Computed values

compound; symmetry; functional; Nb 4d orbital occupancy per atom; niobium 4d band centre (filled states only, Fermi level at zero) [eV]; Si 3p orbital occupancy per atom; silicon 3p band centre (filled states only, Fermi level at zero) [eV]; B 2p orbital occupancy per atom; boron 2p band centre (filled states only, Fermi level at zero) [eV]
Nb4SiB; P4/mcc; r2SCAN; 4.2; -2.30; 2.8; -3.82; 2.5; -3.10